formula  symmetry  method  states at Fermi level with spin-orbit coupling [per eV per atom]
monoclinic La$_4$CICl$_4$  C2/m  r2SCAN+rVV10  0.32